Li₃LaAs₂ (P3̄m1) | PET-MAD-S 1.6 (machine-learned potential) | volume of the unit cell 115.1 Å³ | number of formula units Z 1
Ba2Cu2Cr2TeS5 (Pm) | r2SCAN | conventional cell volume 266.0 Å³ | number of formula units Z 1 | volume per atom 22.17 Å³